Simulation summary

compound  symmetry  system  theory  paramagnetic Curie temperature θp (force theorem) [K]  experimental value
Mn2O3  C2/c  transition: Néel  PBE force theorem  -795  Mn2O3 (phase not stated): Curie-Weiss temperature = -176 K